Simulation summary

P-6m2 NbN(10-10) on I-4 InPS4(100) by r2SCAN+rVV10 with HSE06 band edges (remark: this method failed a lab check: a barrier's change between two metals on one substrate) => n-type Schottky barrier 1.34 eV, p-type Schottky barrier 2.12 eV
Rb₃PrAc₂S₆ [#12] by r2SCAN+rVV10 => volume 32 Å^3/atom
Zn₄B₆O₁₃ [#217], free holes by HSE06 with spin–orbit coupling => (S²σ/τ)_max at room temperature 23 ×10¹⁰ W/(m K² s), (S²σ/τ)_max at T = 600 K 27 ×10¹⁰ W/(m K² s), (S²σ/τ)_max at T = 900 K 27 ×10¹⁰ W/(m K² s)
WVS₄ [#8], two-dimensional (2D) nanosheet, number of layers: 2 by LDA => density of states within about 0.2 eV of the Fermi energy 0.498 states/eV per atom
MgI₂/HfSSe van der Waals heterostructure by r2SCAN+rVV10 with HSE06 band edges => barrier height for electrons going from HfSSe to MgI₂ 2.28 eV
CrNi3 [Pm-3m], on the lattice of CrIr3 by HSEsol (remark: doubtful: the cells may be in different spin or electronic states, so their differences needn't come from the stated change) => total magnetic moment per atom 1.6 μB per atom
ScInN [#129] by r2SCAN+rVV10 => total magnetic moment per atom 0.0 μB per atom
Y₃BiSb₂ [#164] by r2SCAN+rVV10 => C_abs/V of a small sphere in water (400–700 nm) 12 μm²/μm³, C_abs/V of a small sphere in water (700–1350 nm) 4.4 μm²/μm³